Calculated properties

compound, symmetry, theory, remark, result
AlAs2In2N, I-4m2, hybrid DFT (HSE06), -, elastic constant C44 49.66 GPa; Poisson's ratio (Hill average) 0.293; Vickers hardness (empirical estimate) 6.050 GPa; longitudinal speed of sound in a polycrystal 5.048 km/s; transverse speed of sound in a polycrystal 2.733 km/s; elastic Debye temperature 325.6 K
CuLaPt2Si2, P-3m1, MACE-MPA-0 (machine-learned potential), -, elastic constant C44 28.51 GPa; Poisson's ratio (Hill average) 0.403; longitudinal speed of sound in a polycrystal 3.970 km/s; transverse speed of sound in a polycrystal 1.601 km/s; elastic Debye temperature 206.4 K
CrPd5P, P4/mmm, MACE-MPA-0 (machine-learned potential), -, elastic constant C44 47.69 GPa; Poisson's ratio (Hill average) 0.333; longitudinal speed of sound in a polycrystal 4.721 km/s; transverse speed of sound in a polycrystal 2.361 km/s; elastic Debye temperature 318.0 K
CrN4TaV2, R3m, PET-OMat-S (machine-learned potential), -, elastic constant C44 145.9 GPa; Poisson's ratio (Hill average) 0.314; longitudinal speed of sound in a polycrystal 6.840 km/s; transverse speed of sound in a polycrystal 3.561 km/s; elastic Debye temperature 563.7 K
In8N5P3, P3m1, PET-OMat-S (machine-learned potential), -, elastic constant C44 32.18 GPa; Poisson's ratio (Hill average) 0.312; Vickers hardness (empirical estimate) 5.452 GPa; longitudinal speed of sound in a polycrystal 4.803 km/s; transverse speed of sound in a polycrystal 2.509 km/s; elastic Debye temperature 310.1 K
GePt2Y, P6_3/mmc, PET-OMat-S (machine-learned potential), -, elastic constant C44 54.83 GPa; highest zone-centre vibration of the computed cell 172.3 cm⁻¹; Poisson's ratio (Hill average) 0.351; longitudinal speed of sound in a polycrystal 4.027 km/s; transverse speed of sound in a polycrystal 1.931 km/s; elastic Debye temperature 242.3 K
CdSeTe2Zn2, P3m1, Stillinger-Weber (force field), -, elastic constant C44 23.82 GPa; Poisson's ratio (Hill average) 0.314; longitudinal speed of sound in a polycrystal 3.903 km/s; transverse speed of sound in a polycrystal 2.033 km/s; elastic Debye temperature 222.9 K
BiCsF6K2, R3, PET-MAD-S 1.6 (machine-learned potential), -, elastic constant C44 7.10 GPa; Poisson's ratio (Hill average) 0.362; longitudinal speed of sound in a polycrystal 3.001 km/s; transverse speed of sound in a polycrystal 1.395 km/s; elastic Debye temperature 167.4 K
BiFeNbO6Sr, R3, DFT (PBEsol), doubtful: the cell is unstable against strain in DFT, elastic constant C44 51.52 GPa; Poisson's ratio (Hill average) 0.314; longitudinal speed of sound in a polycrystal 4.862 km/s; transverse speed of sound in a polycrystal 2.530 km/s; elastic Debye temperature 360.7 K
BaGaPdSr, R3m, MACE-MPA-0 (machine-learned potential), -, elastic constant C44 4.90 GPa; Poisson's ratio (Hill average) 0.302; longitudinal speed of sound in a polycrystal 2.376 km/s; transverse speed of sound in a polycrystal 1.266 km/s; elastic Debye temperature 126.8 K
Ir2Ti2Y, I4/mmm, PET-OMat-S (machine-learned potential), -, elastic constant C44 31.81 GPa; Poisson's ratio (Hill average) 0.382; longitudinal speed of sound in a polycrystal 4.455 km/s; transverse speed of sound in a polycrystal 1.948 km/s; elastic Debye temperature 243.7 K
AgAl6RhW4, P-3m1, PET-OMat-S (machine-learned potential), -, elastic constant C44 50.14 GPa; Poisson's ratio (Hill average) 0.344; longitudinal speed of sound in a polycrystal 5.004 km/s; transverse speed of sound in a polycrystal 2.438 km/s; elastic Debye temperature 330.7 K